monoclinic Mg4Ni2Sn5 (space group P2/m)
functional: r2SCAN
field gradient Vzz (Ni): -2.34 ×10²¹ V/m²
field gradient's asymmetry (Ni): 0.05
quadrupole coupling size (Ni): 9.16 MHz
highest NQR line (Ni): 4.58 MHz

P-3m1 MgI2(0001) on P21/m TiS3(001)
functional: r2SCAN+rVV10 with HSE06 band edges
valence offset (film less substrate): -0.855 eV
conduction offset (film less substrate): 2.20 eV

monoclinic Ba4Bi2O (space group P2_1/m)
functional: r2SCAN+rVV10
bulk over shear modulus: 1.58
longitudinal sound speed: 2.64 km/s
transverse sound speed: 1.55 km/s
mean sound speed: 1.71 km/s
Debye temperature: 151 K
minimum lattice thermal conductivity: 0.28 W/(m K)

P213 CoSi(100) on P42/mnm MnO2(100)
functional: r2SCAN+rVV10
remark: this method failed a lab check: work of separation
work of separation: 2.49 J/m²

Ta3Sn contact to AlN(0001)
functional: r2SCAN with HSE06 band edges
remark: this method failed its lab check
electron barrier: 2.42 eV
hole barrier: 3.19 eV

tetragonal RaLa2Fe2O7 (space group I4/mmm)
functional: HSE06
computed band gap: 3.72 eV

ZrMoZn4 (space group F-43m), neutral Zn-on-Zr antisite, 24-atom cell
functional: vdW-DF-cx
density of states within about 0.4 eV of the Fermi level: 0.724 states/eV per atom

U2VSe6 (space group C2/m)
functional: r2SCAN+rVV10
states at Fermi level with spin-orbit coupling: 0.27 per eV per atom

orthorhombic BaCa2Zn2 (space group Cmmm)
functional: r2SCAN
shear modulus: 11.4 GPa
Young's modulus: 29.3 GPa
Poisson ratio: 0.28
density: 3.45 g/cm³
hydrostatic bulk modulus: 21.5 GPa
universal anisotropy index: 1.5

triclinic Cu3Ag (space group P-1)
functional: r2SCAN
volume: 12.9 Å³ per atom

tetragonal Sr3Ga2O6 (space group I4/mmm)
functional: r2SCAN shifted to the HSE06 gap
onset of direct absorption at 1 per μm: 3.58 eV
computed onset above band gap: 0.72 eV
onset of direct absorption at 10 per μm: 5.25 eV
direct absorption at 589 nm: 0.00 per μm
efficiency of an ideal solar cell 0.5 μm thick by direct absorption: 0.7 %

orthorhombic Nb12RuIn3 (space group Pmmm)
functional: r2SCAN
width of hyperbolic range: 0.00 eV
mean interband ε2 from 800 to 2500 nm: 64

FeGeMoO6 (space group P42nm), at 300 K
functional: r2SCAN+U
frequency below which heat is carried (50%): 91 cm-1
frequency below which heat is carried (90%): 228 cm-1

tetragonal TiTaPt2 (space group P4/mmm)
functional: r2SCAN
sizes of spin moments (with spin-orbit coupling, Ti): 0.61 μB
net spin moment (with spin-orbit coupling): 0.71 μB per formula unit

monolayer SnS2 stacked on monolayer WSi2N4
functional: r2SCAN+rVV10 with HSE06 band edges
remark: this method failed a lab check: barrier for holes
hole barrier from the lower sheet into the upper: 1.69 eV

monoclinic Cu2Au4O3 (space group Pm)
functional: r2SCAN
remark: the magnetic order is undecided
net moment: 0.20 μB per atom